ordered Mg$_{0.5}$Zn$_{0.5}$Hf (space group P4mm) | MACE-MPA-0 (machine-learned potential) | ΔH$_{f}$: -0.10 eV per atom